[r2SCAN] tetragonal Sc4Pd3Cu in P4/mmm: C11 = 166 GPa, C12 = 93.8 GPa, C13 = 84.9 GPa, C33 = 173 GPa, C44 = 45.5 GPa, C66 = 48.6 GPa
[r2SCAN] hexagonal Pd5In in P-62m: K0 = 169 GPa
[r2SCAN] BN in F-43m, Sc migration by the vacancy mechanism, zinc-blende, on B's site, paired with a vacancy of B, charge -3: migration barrier in all three dimensions = 4.49 eV
[r2SCAN] tetragonal ordered CaGa1.5Al2.5 in P-4m2: shear modulus G = 27.6 GPa, modulus of elasticity in tension = 72.2 GPa, Poisson's ratio = 0.31, density = 3.47 g/cm3, bulk modulus = 61.6 GPa, elastic anisotropy (universal index) = 0.61
[r2SCAN] monoclinic Sr2GaGeN in P21/m, at 600 K: median heat-carrier speed in the least thermally conductive direction = 1.7 km/s, median phonon lifetime (heat-carrying modes, minimum-κ direction) = 7.9 ps
[r2SCAN+rVV10] Se0.72As0.28 glass (remark: a learned potential made the glass): density = 4.33 g/cm3
[PBEsol+DMFT at 600 K with a fixed double counting] rhombohedral Fe6Sn in R-3m, double counting: fixed, bands: pbesol, kelvin: 600: DMFT magnetic-ion character of the band-edge states (lesser of the two edge values, 0 if there is no gap or a broad band defines it) = 0.00 %, mean persistent Fe moment (DMFT) = 1.89 μ_B
[PBEsol+U] tetragonal RuAsO4 in I41md (remark: signs depend on the cell's orientation): d15 = -1.2 pC/N, d31 = 0.1 pC/N, d33 = -0.2 pC/N
[r2SCAN+DMFT at 600 K with a fixed double counting] hexagonal AcVGe3 in P63/mmc, double counting: fixed, bands: r2scan, kelvin: 600: DMFT magnetic-ion character of the band-edge states (lesser of the two edge values, 0 if there is no gap or a broad band defines it) = 0.00 %
[HSE06] triclinic MgGaAlSe2Te2 in P1, antimony dopant on a selenium site (site 1 of 2), 1 in 10: computed maximum gap around the Fermi energy = 1.262 eV, computed occupied-unoccupied gap = 1.262 eV, total magnetic moment per cell = 1 μ_B, max. atomic spin moment ms = 0.348 μ_B
[r2SCAN+rVV10] Ba4Zr3S10 in I4/mmm, (001) surface, ending in S over Ba, from the bulk band edges: surface electron affinity (EA) = 3.75 eV
[HSE06] w-AlN, complex formed by a boron dopant on an aluminum site and a carbon dopant on a nitrogen site: E_bind for B(Al)^{1+} + C(N)^{1+} -> (B(Al)–C(N))^{2+} (> 0 is attractive) = 1.79 eV, E_bind for B(Al)^{0} + C(N)^{0} -> (B(Al)–C(N))^{0} (> 0 is attractive) = 0.78 eV, E_bind for B(Al)^{0} + C(N)^{1-} -> (B(Al)–C(N))^{1-} (> 0 is attractive) = 0.47 eV
[HSEsol] Laves phase CsBi2 in Fd-3m: ΔEf = -0.33 eV per atom
[r2SCAN] hexagonal NbSe in P-6m2: cell parameter a = 3.442 angstrom, length of lattice vector c = 3.478 angstrom, density = 7.997 g/cm3, average distance from each atom to its closest neighbor = 2.641 angstrom, average distance from Se to its 6 nearest neighbors = 2.641 angstrom
[r2SCAN] tetragonal MgIr3Al2 in P4/mmm: intraband plasma frequency = 6.13 eV, r.m.s. Fermi speed = 11.0 ×10⁵ m/s, interconnect figure of merit ρλ = 14.6 ×10⁻¹⁶ Ω m², minimum unscreened plasma frequency = 5.50 eV, max. plasma freq. = 6.43 eV, product of resistivity and electron mean free path along the most favourable axis = 13.2 ×10⁻¹⁶ Ω m²
[r2SCAN+rVV10] hexagonal RbRaBi in P63/mmc: electric field gradient (EFG) Vzz at rubidium nuclei = 3.96 ×10²¹ V/m², η of the EFG at Rb = 0.00, magnitude of the Rb quadrupole coupling constant = 12.8 MHz, highest zero-field quadrupole resonance frequency of the Rb nuclei = 6.39 MHz, electric field gradient (EFG) Vzz at radium nuclei = -9.90 ×10²¹ V/m², η of the EFG at Ra = 0.00
[r2SCAN] cubic Ba2BiInO6 in Fm-3m: shear modulus G = 80.1 GPa, modulus of elasticity in tension = 200 GPa, Poisson's ratio = 0.25, density = 7.61 g/cm3, bulk modulus = 131 GPa, elastic anisotropy (universal index) = 0.02
[r2SCAN] tetragonal ordered ScRh2In0.5Al0.5 (1 0 0) in P4/mmm, terminated by ScRh2In over ScRh2Al and, on the other side, terminated by ScRh2Al over ScRh2In: average surface energy = 1.80 J/m^2, mean surface stress (fxx + fyy)/2 (tension positive) = 2.7 N/m
[r2SCAN+rVV10] trigonal InHfTe2 in P-3m1: density of states at the Fermi level = 0.36 per eV per atom
[HSE06 with spin–orbit coupling] ZnO–Mg0.375Zn0.625O heterointerface (substrate: ZnO(0001)): band offset CBM(Mg0.375Zn0.625O) − CBM(ZnO) = 0.509 eV, computed band gap Eg of ZnO = 2.472 eV, computed band gap Eg of Mg0.375Zn0.625O = 3.341 eV
[SevenNet-l3i5 (machine-learned potential)] K2HfTeO6 in Fm-3m: ΔEf = -2.08 eV per atom
[r2SCAN+rVV10 with dielectric-dependent hybrid r2SCAN band edges] P-4m2 AlInP2(100) [zincblende (110)] on F-43m GaAs(110) (remark: not checked against measurements): band offset VBM(AlInP2) − VBM(GaAs) = -0.70 eV, band offset CBM(AlInP2) − CBM(GaAs) = 0.32 eV; vs measured: the interface of GaAs with In0.5Al0.5P: valence band offset 0.62 eV (GaAs's edge is the higher), conduction band offset 0.31 eV (In0.5Al0.5P's edge is the higher)
[GLLB-SC] monoclinic PbCd2SeTe2 in Cm: computed band gap = 2.20 eV
[r2SCAN+U] Co2SiO4 in Pnma, at 600 K: phonon thermal conductivity in the a direction inside one 100 nm grain = 1.8 W/mK, κL ∥ b (within one 100 nm grain) = 3.0 W/mK, κL ∥ c (within one 100 nm grain) = 3.2 W/mK